| Compound | Space group | Theory | Remark | Result |
|---|---|---|---|---|
| orthorhombic Mg2MnAl3 | Ama2 | r2SCAN | - | total magnetization per formula unit 0.00 μ_B |
| cubic K3Pt4Pb4 | I-43m | r2SCAN | - | net magnetic moment 0.00 μB per formula unit |
| trigonal VHfS2Se2 | P-3m1 | rev-vdW-DF2 | another spin order may be lower | net magnetic moment 0.97 μB per formula unit |
| cubic Sr3Ni4Ga4 | I-43m | PBE | - | net magnetic moment 0.00 μB per formula unit |
| TiNi4Zn3 | Pmma | r2SCAN | - | net magnetic moment 0.00 μB/formula unit |
| trigonal ScAl3N4 | P3m1 | r2SCAN | - | total magnetic moment 0.00 μB/formula unit |
| orthorhombic TiVCr2N4 | Pmmm | r2SCAN | another spin order may be lower | total magnetic moment 7.05 μB/formula unit |
| monoclinic cobalt thiophosphate | C2/m | optB88-vdW | other calculations of this phase find no net moment | magnetic moment 1.01 μB/formula unit |
| monoclinic Ti4Ta2C5 | C2/m | r2SCAN | - | magnetic moment per formula unit 0.00 μB |
| trigonal Mn2Co3In | P-3m1 | LDA | another spin order may be lower | total spin moment 8.04 μB/formula unit |
| cubic cobaltosic oxide | - | AM05 | - | magnetic moment 0.00 μB per formula unit |
| orthorhombic MnFeGe | Pnma | r2SCAN | - | total spin moment 5.38 μB/formula unit |
| orthorhombic PrPdGa | Pnma | MS0 | other calculations of this phase find no net moment | total spin moment per formula unit 2.38 μB |
| CsCl-type GdAl | - | r2SCAN | - | total spin moment 0.00 μB/formula unit |
| Mn2CoH7 | R-3m | r2SCAN | - | total spin moment per formula unit 0.00 μB |
| orthorhombic Co3O4(OH)2 | Pnma | r2SCAN+U | - | magnetic moment 0.00 μB per formula unit |
| half-Heusler LuNiSb | F-43m | r2SCAN | - | total spin moment 0.00 μB per formula unit |
| Zn3AlSbTe3 | R3m | r2SCAN+rVV10 | - | magnetic moment per formula unit 0.00 μB |
| CdI2-type vanadous chloride | P-3m1 | optB86b-vdW | in its own antiferromagnetic order | total magnetic moment 0.00 μB per formula unit |
| tetragonal EuBaTi2O6 | P4/mmm | PBEsol | another spin order may be lower | net moment per formula unit 6.80 μB |
| orthorhombic NiGe | Pnma | PBEsol | - | total magnetization per formula unit 0.00 μ_B |
| MoS4 | Cmmm | rev-vdW-DF2 | - | total spin moment per formula unit 0.00 μB |
| tetragonal Sc3Ir5Si2 | P4/mbm | r2SCAN+rVV10 | - | net magnetic moment 0.00 μB/formula unit |
| CdFe2O4 | I41/amd | PBE | - | total magnetic moment 0.00 μB per formula unit |
| WTaCo8Al2 | P3m1 | HISS | another spin order may be lower | magnetic moment per formula unit 13.53 μB |
| hexagonal Y2PdSi3 | P6/mmm | r2SCAN | - | magnetic moment per formula unit 0.00 μB |
| orthorhombic RbEuBr3 | Cmcm | PBE+U | another spin order may be lower | net moment 7.0 μB/formula unit |
| SrAg3GaSe4 | P42/mmc | r2SCAN | - | net magnetic moment 0.00 μB/formula unit |
| orthorhombic AgBi3 | Imm2 | rev-vdW-DF2 | - | magnetic moment 0.00 μB per formula unit |
| orthorhombic ZrV3N4 | Cmmm | revPBE | not the ground state; doubtful | net magnetic moment 1.57 μB per formula unit |
| hexagonal Ru5Co | P-6m2 | optB88-vdW | other calculations of this phase find no net moment | total magnetic moment 1.14 μB per formula unit |
| monoclinic Fe3Ni | P2/m | rev-vdW-DF2 | - | net moment 8.19 μB/formula unit |